Computed values

With r2SCAN+rVV10, we obtain for R-3m B13C2 (01-12) deposited on F-43m ZnS (110) (remark: this method failed a lab check: work of separation) a work of separation of 1.93 J/m².
With r2SCAN, we obtain for the (010) face of Y6Mg5Zn in Cmmm (2 Mg termination above 2 Y) a work function of 3.74 eV.
With PBEsol, we obtain for Ba4SiGeTe4Se4 in Pm a formation energy of -1.20 eV/atom.
With HSE06, we obtain for Rb4PbP2Se8 in Ibam a theoretical band gap of 2.65 eV. Measurements on Rb4PbP2Se8 (orthorhombic) find a band gap of 2.22 eV.
Calculations on SrNi2(PO4)2 in R-3 with r2SCAN+U yield a largest atomic moment of 1.72 μB, a magnetisation of 0.00 T and a lead of parallel spins over the best other order of -6 meV per magnetic atom.
With r2SCAN, we obtain for Li2AuIn in F-43m a states at the Fermi level of 0.29 per eV per atom.
With r2SCAN, we obtain for Tb2SnS5 in Pbam (absolute temperature 300 K) a lattice thermal conductivity within one 100 nm grain (a) of 1.8 W/(m K), a lattice thermal conductivity within one 100 nm grain (b) of 2.3 W/(m K) and a lattice thermal conductivity within one 100 nm grain (c) of 3.4 W/(m K).
Calculations on Cu3In2Ge in P6/mmm (using the Ni3In2Ge cell parameters) with PBEsol yield a lowest optical phonon at the zone centre (negative if imaginary) of 56.29 cm⁻¹.
With PET-OMat-S+D3(BJ) (machine-learned potential), we obtain for CsZnAs in P-6m2 a lowest optical phonon at the zone centre (negative if imaginary) of 58.77 cm⁻¹, a mean lattice thermal conductivity at 300 K of 2.882 W/(m K), a lattice thermal conductivity across the c axis at 300 K of 3.618 W/(m K), a lattice thermal conductivity along the c axis at 300 K of 1.410 W/(m K) and a mean lattice thermal conductivity at 300 K with a single isotope of each element of 2.917 W/(m K).
Calculations on MgO in R-3m (at 600 K) with r2SCAN yield a lattice thermal conductivity (a) of 11 W/(m K), a lattice thermal conductivity (b) of 11 W/(m K) and a lattice thermal conductivity (c) of 7.9 W/(m K).
Calculations on Cu12Si12O37 in P1 with r2SCAN+U yield a density of 3.00 g/cm³ and an energy above competing phases of 68 meV/atom.
Calculations on Ca4Mg4O(PO4)4F3 in C2 with r2SCAN yield an energy above hull of 38 meV/atom, a cohesive energy of 5.59 eV/atom and a density of 3.21 g/cm³.